DFT results

Within r2SCAN, cubic Li2MgIr in #215 is found to have a spectral bandwidth of optical hyperbolicity of 0.00 eV, a chroma C* of 4, a color coordinate L* of 84, a color coordinate a* of 2, a b* value of 4 and a minimum principal-axis plasma energy ħω_p,min of 5.25 eV.

Within r2SCAN, tetragonal thorium diantimonide (ThSb2) in #129 is found to have a spectral bandwidth of optical hyperbolicity of 0.00 eV, a chroma C* of 5, a color coordinate L* of 73, a color coordinate a* of -1, a b* value of -5 and a minimum principal-axis plasma energy ħω_p,min of 2.72 eV.

Within r2SCAN, Li4Hg in I4/m is found to have a spectral bandwidth of optical hyperbolicity of 0.00 eV, a chroma C* of 14, a color coordinate L* of 92, a color coordinate a* of -3, a b* value of 13 and a minimum principal-axis plasma energy ħω_p,min of 6.05 eV.

CsCl-type RuSi in Pm-3m was studied in r2SCAN, where its spectral bandwidth of optical hyperbolicity equals 0.00 eV, its chroma C* equals 3, its color coordinate L* equals 68, its color coordinate a* equals 1, its b* value equals -3 and its fraction of incident solar radiation absorbed by a flat surface equals 48 %.